Calculated properties

| Crystal | Symmetry | Functional | Result |
|---|---|---|---|
| BaRh3Pb6 | Cmcm | DFT-r2SCAN | energy above the convex hull 0.0 meV/atom; E_coh per atom 3.86 eV atom⁻¹; total density of states (TDOS) at E_F 0.42 per eV per atom; γ_bare 10.0 mJ/(mol K²); density 10.88 g/cm3; formation energy E_f calculated with spin–orbit coupling (SOC) -0.321 eV atom⁻¹ |
| perovskite europium manganite (EuMnO3) | - | r2SCAN+U | energy above the convex hull 0.0 meV/atom; total density of states (TDOS) at E_F 0.91 per eV per atom; γ_bare 10.70 mJ/(mol K²); density 7.44 g/cm3 |